## Ba2CuSi2O7 (P-421m)
r2SCAN+D4 results
net magnetic moment μ: 0.08 μ_B/atom

## MnCoP (Pnma), dilute Hf solute
r2SCAN meta-GGA results
remark: it replaces Mn
ΔH_soln (at solute saturation): 0.77 eV
solute-induced volume change: 9.2 Å³ per solute atom
impurity moment μ_imp: -0.1 μ_B

## triclinic VWO₄ (P1̄)
r2SCAN+U results
V/N: 10.9 Å^3/atom

## rhombohedral ScTi₂Fe₉ (R3̄m)
r2SCAN meta-GGA results
scandium 3d density of states at the Fermi energy per eV per scandium atom: 0.22
titanium 3d density of states at the Fermi energy per eV per titanium atom: 0.40
iron 3d density of states at the Fermi energy per eV per iron atom: 0.30

## alpha-Al2O3 (R-3c), Si on Al's site next to a vacancy of O
HSE06 hybrid DFT results
remark: Si_Al–v_O can rearrange into a lower defect
E_bind (p-type limit, E_F = E_v, positive = bound): -0.81 eV
E_bind (E_F = E_v + E_g/2, positive = bound): 0.25 eV
E_bind (neutral pair from neutral constituents, positive = bound): 1.40 eV

## tetragonal Nb₅BeZn₂ (I4/mcm)
r2SCAN meta-GGA results
V/N: 15.9 Å^3/atom

## orthorhombic ScIn₂S₄ (Imma)
r2SCAN meta-GGA results
scandium 3d density of states at the Fermi energy per eV per scandium atom: 0.89
indium 5s density of states at the Fermi energy per eV per indium atom: 0.46
indium 5p density of states at the Fermi energy per eV per indium atom: 0.094
sulfur 3p density of states at the Fermi energy per eV per sulfur atom: 0.13

## rhombohedral TlAg₂GaF₆ (R3̄)
r2SCAN meta-GGA results
V/N: 15.5 Å^3/atom

## rhombohedral CsLaSSe (R3m)
r2SCAN meta-GGA results
effective mass of electrons: 0.59 mₑ

## Cs4In2S5 (P-1)
r2SCAN+rVV10 results
first-order pressure coefficient of the electronic gap: 48.8 meV/GPa
calculated derivative of the band gap with respect to ln V: -0.95 eV
calculated rate of change of the minimum vertical gap with the natural logarithm of volume: -0.95 eV
bulk modulus: 19.5 GPa

## monoclinic InSe(111) surface (Cc)
r2SCAN meta-GGA results
γ_surf: 0.24 J m⁻²

## hexagonal Y₃Co₁₁B₄(0001) surface (P6/mmm), 3 Co termination above YB₂, 3 Co and YB₂ and, on the other side, YCo₂ termination above 3 Co
r2SCAN meta-GGA results
mean surface energy γ: 2.14 J m⁻²
average of the principal surface stresses (mean of both faces, tension positive): 0.3 N/m

## MnSnVF6 (P-31c)
r2SCAN+U results
remark: has imaginary modes
largest imaginary phonon frequency: -40 cm⁻¹
maximum phonon wavenumber: 469 cm⁻¹

## tetragonal Hf₅Te₂ (I4/mmm)
r2SCAN+rVV10 results
modulus of rigidity (G): 43 GPa
E: 104 GPa

## rhombohedral AuIrTe₂ (R3̄m)
TPSSh results
calculated lowest direct band-gap energy E_dir: 1.755 eV

## triclinic Fe₄Mo₂O₉ (P1̄)
r2SCAN+U results
energy gain of the lowest magnetic state found (collinear or noncollinear) over the trial's own order: 2.2 meV per magnetic atom
noncollinear stabilization energy with the crystal structure held fixed: 0.0 meV per magnetic atom
angle between moments on the nearest non-collinearly aligned neighbours: 147 deg
energy gain of noncollinear order over the lowest collinear state: 2.2 meV per magnetic atom
E(lowest coplanar or collinear) − E(noncoplanar): 0.0 meV per magnetic atom
stabilisation of the most favourable collinear or non-collinear magnetic structure with respect to FM: 253 meV per magnetic atom